| formula | symmetry | method | remark | total spin moment [μB per formula unit] |
|---|---|---|---|---|
| lithium palladium silicide Li$_2$Pd$_5$Si | Pbam | r²SCAN | - | 0.00 |
| hafnium molybdenum silicide Hf$_5$MoSi$_4$ | P4/m | r²SCAN | - | 0.00 |
| chromium titanium niobium nitride Cr$_2$TiNbN$_4$ | Cm | mBEEF | - | 0.00 |
| Rb2Ca9Se9 | I4/mmm | r²SCAN | - | 0.00 |
| Mn$_3$Ge$_2$Sb | P6$_3$/mmc | r²SCAN | - | 9.8 |
| orthorhombic ZnSiN$_2$ | Pna2$_1$ | HSE06 | - | 0.00 |
| ScOF | I$\bar{4}$m2 | HSE06 | - | 0.00 |
| vanadium manganese osmium germanide VMnOsGe | F$\bar{4}$3m | r²SCAN | - | 0.00 |
| hafnium vanadium fluoride HfVF$_6$ | Fm$\bar{3}$m | LDA | other calculations of this phase find no net moment | 3.00 |
| intermetallic MnGa$_4$ | Im$\bar{3}$m | r²SCAN+rVV10 | - | 0.00 |
| tantalum ruthenium boride TaRu$_2$B | Fm$\bar{3}$m | r²SCAN | - | 0.00 |
| intermetallic Sc$_3$Fe | Cmcm | r²SCAN | - | 0.00 |
| magnesium thorium nitride MgThN$_2$ | R$\bar{3}$m | r²SCAN | - | 0.00 |
| radium actinium sulfide RaAcS$_2$ | R$\bar{3}$m | GGA-PBEsol | - | 0.00 |
| HfV2S2Se3Te | Cm | optPBE-vdW | another spin order may be lower | 2.02 |
| magnesium aluminum selenide MgAl$_2$Se$_4$ | Pnma | r²SCAN | - | 0.00 |